| crystal | symmetry | method | linear dichroism of the S K edge [Mb] | depth of the S K edge's first peak under the conduction band by the Bethe-Salpeter equation [eV] |
|---|---|---|---|---|
| tetragonal ordered CdTe₀.₂S₀.₈ | I-4, no. 82 | BSE on r²SCAN | 0.02 | -1.5 |